At the r2SCAN level, monoclinic Ta3Nb2Ge4 in No. 14 shows a cell volume of 303.7 Å³, a number of formula units Z of 2 and a volume per atom of 16.87 Å³. According to r2SCAN, orthorhombic La2Au3Si in No. 25 has a volume of the unit cell of 143.5 Å³ and a number of atoms in the cell of 6.